{"compound": "β-V2N", "space_group": "P-31m", "method": "r2SCAN meta-GGA", "electron phonon coupling lambda": 0.45, "three lowest branches share of lambda [%]": 34, "superconducting temperature [K]": 1.1, "superconducting temperature anisotropic [K]": 1.3, "superconducting temperature by McMillan's formula [K]": 1.3, "superconducting temperature by Allen and Dynes formula [K]": 1.3}
{"compound": "AgMg2InSe4", "space_group": "Cm", "method": "r²SCAN+rVV10", "bulk modulus [GPa]": 47}
{"compound": "LaPt2Y3", "space_group": "Pmc21", "method": "r2SCAN meta-GGA", "computed band gap [eV]": 0.0}
{"compound": "Fe3Ir", "space_group": "P63/mmc", "method": "revTPSS", "density of states within about 0.2 eV of the Fermi level [states/eV per atom]": 1.218}
{"compound": "LaO6Sr2W", "space_group": "C2/m", "method": "r²SCAN+U", "gap slope with pressure [meV/GPa]": -10.1, "computed gap slope with log volume [eV]": 1.32, "computed least direct gap slope with log volume [eV]": 1.11, "log moment slope with log volume": 0.25, "hydrostatic bulk modulus [GPa]": 130}
{"compound": "MnNi6Sn", "space_group": "Fm-3m", "method": "GGA-PBEsol", "energy of mixing from MnNi3 and SnNi3 in the Pm-3m structure [meV/atom]": 42.80, "Poisson's ratio (Hill average)": 0.305, "longitudinal speed of sound in a polycrystal [km/s]": 5.712, "transverse speed of sound in a polycrystal [km/s]": 3.023, "elastic Debye temperature [K]": 443.6}
{"compound": "Ag3NiO8P2", "space_group": "C2/m", "method": "r²SCAN+U", "magnetic moment [μB/atom]": 0.1}
{"compound": "O7P2Pd", "space_group": "P21/c", "method": "r2SCAN meta-GGA", "nearest neighbours (P–O) [Å]": 1.52, "nearest neighbours (Pd–O) [Å]": 1.97}
{"compound": "CuAuTe2", "space_group": "C2/m", "method": "r²SCAN+rVV10", "mean Bader charge (Cu) [e]": 0.21, "mean Bader charge (Au) [e]": -0.21, "mean Bader charge (Te) [e]": 0.00}
{"compound": "Ru3Ta2V", "space_group": "Cmmm", "method": "r2SCAN meta-GGA", "mean Bader basin volume (Ta) [Å³]": 13.6, "mean Bader basin volume (V) [Å³]": 9.3, "mean Bader basin volume (Ru) [Å³]": 17.8}
{"compound": "LiV2Mo2O8(AsO4)", "space_group": "P21/c", "system": "(001) surface", "method": "r²SCAN+rVV10", "surface energy [J/m2]": 0.6}
{"compound": "AcHS", "space_group": "P63/mmc", "method": "r2SCAN meta-GGA", "electron density of states mass [m_e]": 0.42, "effective density of conduction states at 300 K [per cm³]": 6.8e+18, "distance to the next conduction band [eV]": 0.79, "hole mass [m_e]": 1.6, "hole density of states mass [m_e]": 4.1, "effective density of valence states at 300 K [per cm³]": 2.1e+20}
{"compound": "Li2AgBi", "space_group": "Pnma", "method": "r²SCAN+D4", "magnetic moment [μB/atom]": 0.0}
{"compound": "AgAsS2", "space_group": "C2/c", "method": "r2SCAN meta-GGA", "band centre from the valence band top (filled shells, S 3p) [eV]": -3.03}
{"compound": "Ga5Al7O16", "space_group": "P63/mmc", "method": "HSE06 hybrid DFT", "computed least direct gap [eV]": 4.16}
{"compound": "AsBaF7", "space_group": "P-1", "system": "point defect O_F, atomic position 2i: 0.13, 0.18, 0.58", "method": "r²SCAN with HSE06 band edges", "emission width at 300 K (electron capture at charge 0) [eV]": 0.91}
{"compound": "CdCsSmTe3", "space_group": "Cmcm", "method": "r²SCAN+rVV10", "vibrational free energy (50 K) [meV/atom]": 14, "vibrational free energy (100 K) [meV/atom]": 5, "vibrational free energy (200 K) [meV/atom]": -29, "vibrational free energy (298 K) [meV/atom]": -74, "vibrational free energy (600 K) [meV/atom]": -259, "vibrational free energy (1000 K) [meV/atom]": -565}
{"compound": "RbNaPb2I6", "space_group": "R3", "method": "r²SCAN+rVV10", "volume [Å³/atom]": 44}
{"compound": "LiNbO2", "space_group": "P63/mmc", "system": "V substituting for Nb, 1 in 8", "method": "HSE06 hybrid DFT", "remark": "doubtful: it includes the strain energy of another functional's geometry", "substitution energy [eV]": 0.3}
{"compound": "C16H12Cl3NO3", "space_group": "P-1", "method": "r²SCAN+rVV10", "electron density of states mass [m_e]": 16, "effective density of conduction states at 300 K [per cm³]": 1.6e+21, "distance to the next conduction band [eV]": 0.13, "hole mass [m_e]": 3.8, "hole density of states mass [m_e]": 5.8, "effective density of valence states at 300 K [per cm³]": 3.5e+20}
{"compound": "AuF6Rb", "space_group": "R-3", "method": "r2SCAN meta-GGA", "elastic constant (C15) [GPa]": -0.4}
{"compound": "hexagonal Co(0001)/SnSb2Te4(0001) interface", "method": "r²SCAN+rVV10", "remark": "this method failed a lab check: work of separation", "work of separation [J/m²]": 1.31}
{"compound": "S2SeSn5Te2", "space_group": "I4mm", "system": "keeping the Ge5S2SeTe2 lattice", "method": "WC", "computed band gap [eV]": 0.0}
{"compound": "B6Ba6O18SrZr", "space_group": "R-3", "system": "mobile electrons", "method": "r²SCAN with spin–orbit coupling", "remark": "The electrons are so heavy that they may hop rather than move in bands, which the calculation assumes", "Seebeck coefficient at 600 K (doping 1e+18 per cm³) [μV/K]": -783, "Seebeck coefficient at 600 K (doping 1e+19 per cm³) [μV/K]": -584, "Seebeck coefficient at 600 K (doping 1e+20 per cm³) [μV/K]": -386, "Seebeck coefficient at 600 K (doping 1e+21 per cm³) [μV/K]": -186}
{"compound": "ScIrO4", "space_group": "P21/c", "method": "r2SCAN meta-GGA", "sizes of spin moments (with spin-orbit coupling, Ir) [μB]": 0.56}
{"compound": "GeO4Ti", "space_group": "C2221", "method": "r2SCAN meta-GGA", "formation energy [eV/atom]": -2.5}
{"compound": "C6H5Cu2N5", "space_group": "P21/c", "system": "point defect S_N, atomic position 4e: 0.29, 0.06, 0.78", "method": "r²SCAN+rVV10 with HSE06 band edges", "remark": "further charges may be stable", "unpaired electrons (charge +1)": 0.00, "unpaired electrons (charge 0)": 1}
{"compound": "Al2AuCaPt", "space_group": "I4mm", "method": "r2SCAN meta-GGA", "volume [Å³/atom]": 20}
{"compound": "La2Ni3PtSn4", "space_group": "P-4m2", "system": "119Sn Mössbauer spectrum", "method": "r2SCAN meta-GGA", "mean isomer shift against CaSnO3 or SnO2 [mm/s]": 1.69}
{"compound": "C24H32CuN4O6", "space_group": "P-1", "method": "r²SCAN+rVV10", "Curie Weiss temperature [K]": -0.26}
{"compound": "Cr3Ga2Mo3", "space_group": "R32", "method": "r2SCAN meta-GGA", "shear modulus [GPa]": 112, "Young's modulus [GPa]": 274, "Poisson ratio": 0.22, "density [g/cm³]": 8.75, "hydrostatic bulk modulus [GPa]": 164, "universal anisotropy index": 0.12}
{"compound": "FeZn2Al", "space_group": "I4/mmm", "method": "r2SCAN meta-GGA", "shear modulus [GPa]": 63.2, "Young's modulus [GPa]": 161, "Poisson ratio": 0.28, "density [g/cm³]": 6.77, "hydrostatic bulk modulus [GPa]": 119, "universal anisotropy index": 1.9}